DFT-r2SCAN gives Ga$_2$CuAgSe$_4$ (I$\bar{4}$) a band gap pressure coefficient of 59.8 meV/GPa, a computed hydrostatic deformation potential of the gap (dE_g/dlnV) of -3.81 eV, a computed direct-gap volume deformation potential a$_V$ of -3.81 eV and a bulk modulus of 63.7 GPa. r²SCAN+rVV10 predicts that R-3m GeSb2Te4(0001) on Cm ScAl3N4(010) [wurtzite (11-20)] has a W$_{sep}$ of 0.48 J m⁻², a minimum interfacial distance of 2.93 Å and a potential step due to the interface dipole of 0.04 eV.